Calculated properties

When BaNiO2 (Cmcm) is calculated with r2SCAN+U, the net magnetic moment is 0.00 μB per formula unit. When Na6Li2Fe5O10 (Cm) is calculated with PBE+U (remark: another spin order may be lower), the magnetic moment is 18.01 μB/formula unit. When RbCa2Mo2O8(OH)·H2O (P1) is calculated with HSE, the net magnetic moment is 0.00 μB per formula unit. When GaAlSi2Se2 (P-3m1) is calculated with r2SCAN+D4, the total spin moment per formula unit is 0.00 μB. We ran PBEsol+SOC on CeMn3B2 (P6/mmm) (remark: another spin order may be lower) and found that its total magnetic moment is 3.90 μB/formula unit. When dimolybdenum trisulfide (Mo2S3) (P21/m) is calculated with revTPSS, the net moment per formula unit is 0.00 μB. When HfVO4 (P-421m) is calculated with GGA-PBE (remark: another spin order may be lower), the net moment is 1.00 μB/formula unit. When PtTeO3 (Pnma) is calculated with HSE06+D3, the magnetic moment is 0.00 μB per formula unit. When TlLuF6 (R-3) is calculated with r²SCAN, the total magnetic moment per formula unit is 0.00 μB. We ran r²SCAN on U2NiBe3 (P63/mmc) (remark: the magnetic order is undecided) and found that its magnetic moment is 0.00 μB/formula unit. We ran r2SCAN+rVV10 on BiMg3I3 (I4132) and found that its total spin moment is 0.00 μB per formula unit. We ran GGA-PBE on Zr3Ni4Sb4 (I-42m) and found that its total magnetic moment is 0.00 μB/formula unit. We ran r²SCAN on Sc8In7HfF48 (R-3) (remark: the magnetic order is undecided) and found that its magnetic moment is 1.00 μB/formula unit. When Lu2OBrCl5 (Cm) is calculated with r2SCAN+D4, the magnetic moment per formula unit is 0.00 μB. When Li5Sn2 (R-3m) is calculated with r²SCAN, the total magnetic moment is 0.00 μB/formula unit. When CaGdAlO4 (Cmcm) is calculated with r²SCAN, the total magnetic moment is 0.00 μB per formula unit. When TiVFe2 (P4/mmm) is calculated with DFT-LDA (remark: another spin order may be lower), the magnetic moment per formula unit is 0.54 μB. We ran r²SCAN on MgMn5As4 (P-4m2) (remark: the magnetic order is undecided) and found that its magnetic moment per formula unit is 0.00 μB. We ran r2SCAN+U+rVV10 on LiTi3Cl8 (Cm) and found that its magnetic moment is 0.00 μB/formula unit. We ran GGA-PBEsol on Fe6Co (R-3m) and found that its net magnetic moment is 15.61 μB per formula unit. We ran LDA (VWN) on MnPd3Pt2 (C2) (remark: not the ground state) and found that its magnetic moment is 4.49 μB per formula unit. When chalcopyrite AgFeSe2 is calculated with r2SCANh (remark: in its own antiferromagnetic order), the net magnetic moment is 0.00 μB per formula unit. When Fe3Ni (Cmmm) is calculated with rMS-RPBEl, the magnetic moment is 8.19 μB/formula unit. When Ba6Ni5O15 (R32) is calculated with r2SCAN+U (remark: the magnetic order is undecided), the magnetic moment is 2.00 μB per formula unit. We ran HSE on lithium aluminum oxide (LiAlO2) (Fd-3m) and found that its net magnetic moment is 0.00 μB per formula unit. When MgHg4S5 (I-4m2) is calculated with r2SCAN+rVV10, the net moment is 0.00 μB/formula unit. When Gd2MoO6 (I41/acd) is calculated with r²SCAN, the total spin moment is 0.00 μB/formula unit. We ran GGA-PBE on LiPdCrF6 (P-31c) and found that its total magnetic moment is 1.00 μB per formula unit. We ran r2SCAN+U on langasite Ba3Fe3NbSi2O14 (remark: the magnetic order is undecided) and found that its net magnetic moment per f.u. is 5.00 Bohr magnetons. We ran optB86b-vdW on bismuth(III) telluride (Bi2Te3) (C2/m) and found that its magnetic moment is 0.00 μB/formula unit. When Re2CoGa (F-43m) is calculated with OFR2 (remark: another spin order may be lower), the magnetic moment per formula unit is 1.81 μB. When CeRh2Sn2 (P4/nmm) is calculated with mBEEF (remark: other calculations of this phase find no net moment), the net moment is 1.11 μB/formula unit.